Simulation summary

According to DFT-HSE06, orthorhombic OsOF3 (Cmcm, no. 63) has a highest Os on-site moment magnitude within atom-centered spheres of 1.03 μB and a highest F on-site moment magnitude within atom-centered spheres of 0.11 μB.
According to DD-r²SCANH, monoclinic NdBr2Cl (Pm, no. 6) (remark: 4f levels left out) has a difference between the lowest direct and fundamental band gaps (E_dir − E_g) in DD-r2SCANH of 0.00 eV.
At the a calculation of effective masses (r²SCAN on HSE06's structure, without spin-orbit coupling) level, monoclinic Sr2Ge3O8 (C2/m, no. 12) shows an absolute CBM offset between spin channels of 0.00 eV, an energy separation to the next conduction band at the CBM of 3.45 eV, a minimum splitting between the top two valence bands near the VBM of 0.17 eV, a hole effective mass in the lightest direction of 2.54 m0, a hole effective mass in the heaviest direction of 12.43 m0 and an abs(E_v↑ − E_v↓) of 0.00 eV.
According to r²SCAN with HSE06 band edges, N at the Te position (N_Te) in rhombohedral VCu3Te3S (R3m, no. 160) (growth conditions most conducive to defect formation) (remark: further charges may be stable) has a midgap formation energy of 1.99 eV.
At the r²SCAN+rVV10 shifted to the HSE06 gap level, hexagonal Au6Rb4S5 (P-62c, no. 190) shows a theoretical optical absorption onset relative to E_g of 0.58 eV, a direct absorption onset at α = 10 μm⁻¹ of 3.54 eV, an α at 589 nm (direct transitions only) of 0.00 per μm and a limiting efficiency of a 0.5-micrometre-thick solar cell based on the direct absorption spectrum of 5.6 %.
According to DFT-r2SCAN, hexagonal In3AuPtSc3 (P-6, no. 174) has a DOS at E_F of 0.53 per eV per atom.
At the DFT-r2SCAN level, monoclinic V3Ti2C4 (C2/m, no. 12) shows a magnetic moment of 0.00 μB/atom.
At the DFT-r2SCAN level, trigonal Zn2CaP2 (P-3m1, no. 164) shows a formation energy from the elements of -0.85 eV/atom.
According to r²SCAN+rVV10, orthorhombic Rb2SnO3 (rubidium stannate) (Cmcm, no. 63) has a bulk modulus of 54 GPa.
At the DFT-r2SCAN level, a neutral Al interstitial in AgAl5 (P3m1) (48-atom cell, Al-rich) (remark: doubtful: the cell, or its vacuum, may be too small for this result) shows a defect formation enthalpy ΔH_f of 2.31 eV.
At the MS0 level, rhombohedral Pb3Si13 (R3m, no. 160) (uniaxially strained by -1.5% along [0001]) shows an average DOS within approximately ±0.4 eV of the Fermi level of 0.086 states/eV per atom.
At the CAM-B3LYP level, In at the Al position (InAl) in tetragonal AlHg2CuSe4 (I-4, no. 82) (1 in every 4 substituted) shows a theoretical largest energy gap near the Fermi level of 3.149 eV and a theoretical energy separation between the highest filled and lowest empty states of 3.149 eV.
According to r²SCAN with HSE06's shift, melt-quenched amorphous Si3C2 (density 2.417 g/cm³) (remark: a learned potential made the glass; this method failed a lab check: refractive index) has a refractive index (633 nm) of 3.299.
According to DFT-r2SCAN, rhombohedral Ag6IF12 (R-3, no. 148) has a total spin magnetic moment with spin-orbit coupling of 0.96 μB per formula unit.
At the DFT-r2SCAN level, tetragonal Sn8CoCa2 (P4/mmm, no. 123) shows a DOS at E_F with SOC of 0.32 per eV per atom.
According to r²SCAN+U, monoclinic Np4BaO12 (C2/m, no. 12) has an average volume per atom of 17.8 Å^3/atom.